Q: What does VASP (PBE+U) give for Ba in a 10 nm thick Ga23In13N36 layer?
A: The trap energy measured from the top of the valence band is 0.9486 eV, the capture barrier for electrons is 0.202 eV, the log10(τ_SRH) is -7.54 s and the IQE at 1000 A/cm² is 46.7 %.

Q: What does VASP (PBE+U) give for the Cd–P complex in GaN?
A: The trap energy measured from the top of the valence band is 0.9709 eV, the luminescence energy E_lum is 2.09 eV and the rate coefficient for radiative electron capture is 0.521 10⁻¹³ cm³/s.

Task: estimate the HSE06 with charge correction, with the valence edge from PBE+U shifted to HSE06 result for the (Ca, P) defect pair in the Ga19In17N36 layer (d = 8 nm).
Answer: trap energy measured from the top of the valence band 0.8054 eV

Task: estimate the VASP (PBE+U) result for the Hg center in a 400 nm layer of Ga19In17N36 doped at 1·10¹⁷ cm⁻³.
Answer: trap energy measured from the top of the valence band 0.7167 eV and open circuit voltage (Voc) 1.37 V

Q: What does VASP (PBE) give for As-doped GaN?
A: The trap energy measured from the top of the valence band is 0.1627 eV, the capture barrier for holes is 0.00124 eV, the luminescence energy E_lum is 2.94 eV and the rate coefficient for radiative electron capture is 9.68 10⁻¹³ cm³/s.

Task: estimate the VASP (PBE+U) result for the C–Si complex in AlN.
Answer: trap energy measured from the top of the valence band 0.9081 eV, log10(cp) -7.89 cm³/s, luminescence energy E_lum 4.11 eV and rate coefficient for radiative electron capture 3.79 10⁻¹³ cm³/s

Task: estimate the VASP (PBE+U) result for Be-doped Al25Ga11N36.
Answer: trap energy measured from the top of the valence band 0.9894 eV, log10(cp) -4.99 cm³/s, luminescence energy E_lum 2.74 eV and rate coefficient for radiative electron capture 0.164 10⁻¹³ cm³/s

Q: What does VASP (PBE+U) give for Li–S in 10 nm of Ga17In19N36?
A: The trap energy measured from the top of the valence band is 0.8431 eV, the capture barrier for electrons is 0.0389 eV and the log10(τ_SRH) is -9.84 s.